- triclinic In4Si [P-1]: HSE06 unit-cell volume 251.5 Å³, number of atoms in the cell 10
- monoclinic Sn3TeSe3 [P2_1/m]: r2SCAN conventional cell volume 424.2 Å³, number of formula units Z 2
- triclinic V10NiPt [P-1]: HSE06 unit cell volume (12 atoms) 154.9 Å³, volume per atom 12.91 Å³
- BaLuF5 [P4/mmm]: r2SCAN volume of the conventional unit cell 96.20 Å³, number of formula units Z 1